Simulation summary

r²SCAN run on β-lead(IV) oxide finished: G-modulus = 49 GPa